First-principles data

## In2GaAsBi2 (I-4m2, No. 119)
PBEsol results
lowest optical phonon at the zone centre (negative if imaginary): 26.21 cm⁻¹

## NiKSbBr2Cl4 (C2, No. 5)
M05 results
net magnetic moment: 0.2 μB/atom

## AlMgY (P6_3/mmc, No. 194)
r2SCAN results
unscreened plasma energy of free electrons: 3.01 eV
least unscreened plasma energy over polarisations: 2.82 eV
lowest plasmon: 13.16 eV
sunlight absorbed by an opaque piece: 44 %
daylight through a 10 nm film: 19 %
width of hyperbolic range: 0.00 eV

## InCu2Si (P2_1/m, No. 11)
r2SCAN results
electrons per atom (filled shells, Cu 3d): 9.7
band centre from the Fermi level (filled shells, Cu 3d): -3.82 eV
electrons per atom (filled shells, In 5s): 1.3
band centre from the Fermi level (filled shells, In 5s): -5.37 eV
electrons per atom (filled shells, In 5p): 2.1
band centre from the Fermi level (filled shells, In 5p): -3.73 eV

## Pt3Ir(100) surface (P4/nmm, No. 129), 8.2 Å thick layer
PBEsol results
mean distance to the nearest neighbour: 2.642 Å
distance between the film's outermost nuclei: 6.664 Å
shortest distance between two atoms: 2.583 Å

## ZnCdSe2 (R3m, No. 160)
r2SCAN+rVV10 results
nearest neighbours (Zn–Se): 2.43 Å
nearest neighbours (Cd–Se): 2.60 Å

## GaNi2LaP (P4/nmm, No. 129)
r2SCAN results
resistivity times mean free path along worst axis: 17.8 ×10⁻¹⁶ Ω m²

## C18H24N2O4Pd (P-1)
r2SCAN+rVV10 results
field gradient Vzz (N): -3.84 ×10²¹ V/m²
field gradient's asymmetry (N): 0.36
quadrupole coupling size (N): 1.90 MHz
highest NQR line (N): 1.59 MHz

## BeSiP2 (P-4m2, No. 115)
GW (G0W0@r2SCAN) results
theoretical band gap: 2.0 eV

## Zr4N5 (I4/m, No. 87), (001) biaxial strain, ε = +1.6%
r2SCAN results
lattice constant a: 7.380 Å
lattice constant c: 4.402 Å
density: 6.025 g/cm³
mean distance to the nearest neighbour: 2.189 Å
shortest distance from N to its first shell of neighbours: 2.184 Å
longest distance from N to its first shell of neighbours: 2.497 Å

## KZn2BO3Cl2 (R32, No. 155), Cl antisite on the O site
HSE06 results
transition level above valence band (+1/-1): 3.95 eV
transition level below conduction band (+1/-1): 1.63 eV

## B4N3P (Cm, No. 8), (001) biaxial strain, ε = -1.5%
GW (G0W0@r2SCAN) results
theoretical smallest direct gap: 2.107 eV